Within r2SCAN+rVV10, C₇H₆ClFN₂S in P1̄, no. 2 is found to have a distance to the convex hull of 280 meV per atom, a cohesive energy per atom of 4.80 eV per atom and a density ρ of 1.67 g/cm^3.
Within PET-OMat-S (machine-learned potential), Mn1 Pb1 Pd2 in Fm3̄m, no. 225 (+2.4% biaxial strain in the (001) plane) is found to have a lowest Γ-point phonon frequency excluding acoustic modes (imaginary reported as negative) of 84.02 1/cm.
Cd1 Cl5 Zn2 in C2/m, no. 12 was studied in r2SCAN+rVV10, where its compression modulus equals 20 GPa.
Within r2SCAN meta-GGA, Ca5Hg3 in I4/mcm is found to have a density of states at the Fermi energy including spin-orbit interaction of 0.82 per eV per atom.
Within r2SCAN meta-GGA, C2 Cr1 Hf1 Mg2 N2 in P6₃/mmc, no. 194 is found to have a V/N of 10.7 Å3/atom.
Within HSE06 hybrid DFT, Hf1 Nb1 Se2 Te2 in C2/m, no. 12 is found to have a computed bandgap energy of 0.00 eV.
Within r2SCAN+rVV10, Cu1 Se4 Sn2 Sr1 in Cmcm, no. 63 is found to have an average Sr Bader charge of 1.52 e, an average Cu Bader charge of 0.37 e, an average Sn Bader charge of 1.04 e and an average Se Bader charge of -0.99 e.
The (110) surface of Cu2MgSiTeSe3 in Cm (ending in half a plane of Mg over Se, from the bulk band edges) was studied in r2SCAN meta-GGA, where its surface electron affinity χ equals 4.38 eV.
Within r2SCAN meta-GGA, Cr1 Zr6 in R3̄, no. 148 is found to have a density ρ of 6.628 g/cm^3, a mean nearest-neighbor separation of 2.744 Å, an a-axis length of 12.80 Å, a c-axis lattice parameter of 3.173 Å and a mean Cr-site bond distance (CN = 8) of 2.851 Å.
The Sb(Ge) defect in Ge5 Si11 in Cm, no. 8 (site 2a at 0.87 0 0.06, in the growth that favours it most) was studied in r2SCAN with HSE06 band edges, where its defect formation energy at the valence band maximum (q = +1) equals 0.20 eV and its defect formation energy at the valence band maximum (q = 0) equals 1.22 eV.
The (011̄2) face of O12 Tl6 W1 in R3̄, no. 148 was studied in r2SCAN+rVV10, where its surface energy per unit area equals 0.90 J/m2.
ZnCm₂TiO₆ in P2₁/c, no. 14 was studied in r2SCAN meta-GGA, where its distance to the convex hull equals 7 meV per atom, its cohesive energy per atom equals 6.22 eV per atom, its density ρ equals 9.76 g/cm^3, its net magnetic moment equals 0.00 μB per formula unit and its E_form (SOC) equals -3.128 eV per atom.
Within HSE06 hybrid DFT, LiInW2O8 in C2/c is found to have a computed smallest valence-to-conduction band separation at the same k-point of 4.73 eV, a computed band gap with SOC of 4.61 eV and a computed SOC-corrected minimum direct gap of 4.73 eV.
Within r2SCAN meta-GGA, monoclinic AlNbO₄ in C2/m, no. 12 is found to have a magnitude of CQ(Nb) of 14.6 MHz and a highest ν_NQR(Nb) of 2.32 MHz.
Within GGA-PBEsol, Co1 La1 Zn1 in P6̄2m, no. 189 is found to have a ΔHf of -0.14 eV per atom.
Rh1 Sc1 Si2 in Pnma, no. 62 was studied in r2SCAN meta-GGA, where its C44 equals 98.6 GPa, its C55 equals 88.8 GPa and its C66 equals 73.7 GPa.
Ir1 Li4 O5 in P1̄, no. 2 was studied in r2SCAN shifted to the HSE06 gap, where its computed offset of the absorption onset above the band gap equals 0.06 eV, its direct absorption edge (α = 10 μm⁻¹) equals 2.26 eV, its direct contribution to the absorption coefficient at 589 nm equals 0.00 per μm and its ideal solar cell efficiency for a 0.5 μm thick absorber with direct absorption only equals 18.3 %.
Within CHGNet 0.3.0 (machine-learned potential), As1 Bi1 Lu2 in R3̄m, no. 166 (+2.4% biaxial strain in the (0001) plane) is found to have a lowest Γ-point phonon frequency excluding acoustic modes (imaginary reported as negative) of 49.53 1/cm.
Within DFT-LDA, CdI2-type HfSe₂ is found to have a V/N of 23.0 Å3/atom.
A neutral Cd vacancy in wurtzite CdSe in P63mc (Cd-rich) was studied in r2SCAN+rVV10, where its ΔEf without atomic relaxation equals 4.13 eV and its change in total magnetization equals 0.0 μB.
Hf3Pd in P4/mmm was studied in HSE06 hybrid DFT, where its V/N equals 20.2 Å3/atom.
Within r2SCAN+U, Ca1 Co1 F6 K2 in P2/m, no. 10 is found to have a distance to the convex hull of 32 meV per atom and a density ρ of 3.17 g/cm^3.
As2 Ge3 P1 in C2/m, no. 12 was studied in r2SCAN+rVV10, where its distance to the convex hull equals 3 meV per atom, its cohesive energy per atom equals 3.68 eV per atom and its density ρ equals 4.80 g/cm^3.
Within r2SCAN meta-GGA, Hf1 O8 Zr3 in I4̄2m, no. 121 (remark: signs depend on the cell's orientation) is found to have an ionic Pockels tensor component r41^ion of 0.38 pm/V and an ionic Pockels tensor component r63^ion of 0.23 pm/V.